r2SCAN predicts that SrHfF$_6$ (R-3m, No. 166) has an electron effective mass of 0.79 mₑ.

r2SCAN predicts that Hf2FeCoRh2Al2 (P-4m2) has a V/N of 14.5 Å3/atom.

r2SCAN with spin–orbit coupling predicts that YAuPb (F-43m, No. 216) (remark: The undoped crystal's own electrons and holes change the coefficient by 10 μV/K or more up to 10²⁰ per cm³ at 300 K, up to 10²⁰ at 600 K and up to 10²⁰ at 900 K, and the second set's often at heavier doping and lower temperature too. Those values, of which some even have their sign reversed, hang on the overlap, and on giving electrons and holes the same relaxation time. r2SCAN can close a real gap. HSE06 gives these bands no gap) has a Seebeck coefficient at zero doping and T = 300 K of -28 μV/K, a Seebeck coefficient at zero doping and T = 600 K of -38 μV/K and a Seebeck coefficient at zero doping and T = 900 K of -49 μV/K.

r2SCAN gives ScSe (P63/mmc) an RMS Fermi velocity v$_F$,rms of 4.19 10⁵ m/s, an unscreened plasma frequency along a of 3.12 eV, a plasma energy along the b direction of 3.12 eV and a Drude plasma frequency for E ∥ c of 4.47 eV.

r2SCAN predicts that TiCu$_6$Be$_6$ (Immm, No. 71) has an enthalpy of formation of -0.14 eV atom⁻¹.

r2SCAN+rVV10 gives CoSe (P-3m1) a m$_n$* parallel to the (001) plane of 2.4 mₑ and an effective mass of electrons along the crystallographic c axis of 2.4 mₑ.

r2SCAN predicts that HfZrMnCu (F-43m, No. 216) has an enthalpy of formation of -0.02 eV atom⁻¹.

r2SCAN+rVV10 with HSE06 band edges predicts that tetragonal HgCdTe$_2$(001) [zincblende (100)] on top of anti-Ruddlesden-Popper Ca$_4$P$_2$O(001) has a hole barrier from HgCdTe$_2$ into Ca$_4$P$_2$O of 0.49 eV and an electron barrier from Ca$_4$P$_2$O into HgCdTe$_2$ of -1.12 eV.